{"formula": "Nd(BF4)3", "sg": "P6_3/m", "xc": "DFT (r2SCAN)", "electron mass (in the ab plane) [m_e]": 7.3, "electron mass (along c) [m_e]": 2.4}
{"formula": "PbBi2MgO6", "sg": "R3", "xc": "DFT (r2SCAN)", "electron mass (in the ab plane) [m_e]": 4.6, "electron mass (along c) [m_e]": 1.9}
{"formula": "BiSc2SbO8", "sg": "Cmmm", "xc": "DFT (r2SCAN)", "electron mass (along a) [m_e]": 0.27, "electron mass (along c) [m_e]": 0.35, "electron mass (along b) [m_e]": 0.49}
{"formula": "hexagonal WO3", "sg": "P6_3/mcm", "xc": "DFT (r2SCAN)", "electron mass (in the ab plane) [m_e]": 0.74, "electron mass (along c) [m_e]": 0.21, "experiment": "WO3 (P21/c): electron mass 0.9 m_e (298 K, approximate value)"}
{"formula": "Ba3MgUS6", "sg": "R-3c", "xc": "r2SCAN+rVV10", "electron mass (in the ab plane) [m_e]": 14, "electron mass (along c) [m_e]": 8.0}
{"formula": "Pr2CoPtO6", "sg": "P2_1/c", "xc": "r2SCAN+U", "electron mass (along b) [m_e]": 1.7, "electron mass (at 12° from a) [m_e]": 2.5, "electron mass (at 12° from the normal to the ab plane) [m_e]": 4.6}
{"formula": "SmH3", "sg": "P-3c1", "xc": "DFT (r2SCAN)", "electron mass (in the ab plane) [m_e]": 0.44, "electron mass (along c) [m_e]": 0.50}
{"formula": "SrMgZnF6", "sg": "P-31c", "xc": "DFT (r2SCAN)", "electron mass (in the ab plane) [m_e]": 0.55, "electron mass (along c) [m_e]": 0.58}
{"formula": "SrPtH2Cl8", "sg": "P-1", "xc": "r2SCAN+rVV10", "electron mass (at 2° from [10−1]) [m_e]": 0.87, "electron mass (at 18° from [111]) [m_e]": 6.4, "electron mass (at 16° from [1−10]) [m_e]": 17}
{"formula": "Ag2Mg3(AsO4)3", "sg": "C2/c", "xc": "DFT (r2SCAN)", "electron mass (along b) [m_e]": 21, "electron mass (at 4° from a) [m_e]": 22}
{"formula": "GaVO3", "sg": "Pnma", "xc": "r2SCAN+U", "electron mass (along b) [m_e]": 1.4, "electron mass (along c) [m_e]": 1.6, "electron mass (along a) [m_e]": 7.4}
{"formula": "K2CuSb", "sg": "Cmcm", "xc": "r2SCAN+rVV10", "electron mass (along c) [m_e]": 0.23, "electron mass (along a) [m_e]": 0.78, "electron mass (along b) [m_e]": 0.86}
{"formula": "Ba3Ti2S7", "sg": "Cmmm", "xc": "r2SCAN+rVV10", "electron mass (along c) [m_e]": 0.14, "electron mass (along a) [m_e]": 0.18}
{"formula": "RbNa2AlH6", "sg": "R3", "xc": "DFT (r2SCAN)", "electron mass (in the ab plane) [m_e]": 0.54, "electron mass (along c) [m_e]": 0.49}
{"formula": "C15H11ClO2", "sg": "P-1", "xc": "r2SCAN+rVV10", "electron mass (at 9° from b) [m_e]": 4.4, "electron mass (at 11° from a) [m_e]": 10, "electron mass (at 4° from the normal to the ab plane) [m_e]": 50}
{"formula": "fayalite (Fe2SiO4)", "xc": "r2SCAN+U", "electron mass (along b) [m_e]": 1.2, "electron mass (along c) [m_e]": 2.4, "electron mass (along a) [m_e]": 5.7}
{"formula": "Cs2NaSe2", "sg": "C2/m", "xc": "r2SCAN+rVV10", "electron mass (at 17° from c) [m_e]": 0.54, "electron mass (along b) [m_e]": 1.1, "electron mass (at 17° from the normal to the bc plane) [m_e]": 3.3}
{"formula": "Hg3ZrO2F6", "sg": "P-3m1", "xc": "r2SCAN+rVV10", "electron mass (in the ab plane) [m_e]": 0.56, "electron mass (along c) [m_e]": 1.2}
{"formula": "DyErO2Br2", "sg": "P4mm", "xc": "r2SCAN+rVV10", "electron mass (in the ab plane) [m_e]": 0.45, "electron mass (along c) [m_e]": 1.1}
{"formula": "Sr2PtCl8", "sg": "C2/m", "xc": "r2SCAN+rVV10", "electron mass (along c) [m_e]": 0.50, "electron mass (along b) [m_e]": 0.59}
{"formula": "RbPu(AsO4)2", "sg": "P-1", "xc": "DFT (r2SCAN)", "electron mass (along b) [m_e]": 25}
{"formula": "Tl2Sc2SnS6", "sg": "C2/m", "xc": "r2SCAN+rVV10", "electron mass (at 4° from a) [m_e]": 0.46, "electron mass (along b) [m_e]": 0.47, "electron mass (at 4° from the normal to the ab plane) [m_e]": 2.8}
{"formula": "CsMnScCl6", "sg": "P312", "xc": "r2SCAN+U+rVV10", "electron mass (in the ab plane) [m_e]": 14}
{"formula": "NaPH2Se2", "sg": "C2/m", "xc": "r2SCAN+rVV10", "electron mass (at 2° from [10−1]) [m_e]": 0.25, "electron mass (across that direction) [m_e]": 0.95}